Calculated properties

We ran r2SCAN on NbVO5 (niobium vanadium oxide) [Pnma] and found that its net moment per formula unit is 0.00 μB.